When Sb2O3 (P21/c) is calculated with DFT-LDA, the unit cell volume is 302.5 Å³, the number of atoms in the cell is 20 and the volume per atom is 15.12 Å³.
We ran r²SCAN on Sc<sub>5</sub>Pd<sub>9</sub>Si<sub>7</sub> (P-6) and found that its cell volume is 333.9 Å³ and its number of formula units Z is 1.
We ran DFT-LDA on Cd<sub>2</sub>VAsO<sub>7</sub> (Cm) and found that its cell volume V is 295.5 Å³, its number of atoms in the cell is 22 and its volume per atom is 13.43 Å³.
When Pb<sub>2</sub>ZnO<sub>2</sub>Br<sub>2</sub> (C2/m) is calculated with DFT-LDA, the unit cell volume is 281.8 Å³ and the number of formula units Z is 2.
When MgHf3ZrN5 (Cm) is calculated with GGA-PBEsol, the conventional cell volume (Z = 2) is 224.4 Å³.
We ran EAM (force field) on CuZr (Cm) (remark: doubtful: it relaxed to a cell whose proportions differ from the given one's by over 8%) and found that its cell volume V is 291.1 Å³ and its number of atoms in the cell is 16.
We ran r²SCAN+rVV10 on CsCu<sub>2</sub>Br<sub>3</sub> (Cmcm) and found that its volume of the unit cell is 669.8 Å³ and its number of formula units Z is 4.
When chromium aluminum carbide (Cr<sub>2</sub>AlC) (R-3m) is calculated with r²SCAN, the volume of the unit cell (hexagonal axes) is 134.0 Å³ and the number of formula units Z is 3.
We ran optB88-vdW on InGaSbAs (P3m1) and found that its cell volume V (12 atoms) is 365.1 Å³.
We ran r²SCAN+rVV10 on Sc10In3Te3 (P-62m) and found that its unit cell volume is 366.2 Å³ and its number of atoms in the cell is 16.
We ran GGA-PBEsol on Fe<sub>13</sub>Ir<sub>3</sub> (P4/mmm) and found that its conventional cell volume is 191.0 Å³, its number of atoms in the cell is 16 and its volume per atom is 11.94 Å³.
We ran AM05 on HfZr<sub>2</sub>CN<sub>2</sub> (P3m1) and found that its unit-cell volume (6 atoms) is 71.82 Å³ and its volume per atom is 11.97 Å³.